With DFT (PBE), we obtain for a sheet of 1T-PtSe2 (3 layers) (remark: doubtful: it includes the strain energy of another functional's geometry) a cleavage energy of -0.10 J/m². Calculations on trigonal Ba1 Ni2 O6 Pt1 in P312 (element: Ni) with PBEsol+U+V (U and V by linear response) yield a largest moment of an atom by PBEsol+U+V of 1.68 μB.